Simulation summary

* SiSe2 (silicon diselenide) (Ibam), pressurized to 2 GPa: LAK energy at which optical absorption first reaches 10 per micrometre 3.620 eV, reflectivity at 589 nm 18.62 %, real refractive index (589 nm) 2.518, optical extinction coefficient at a wavelength of 589 nm 0.000, real refractive index (193 nm) 2.996, optical extinction coefficient at a wavelength of 193 nm 1.583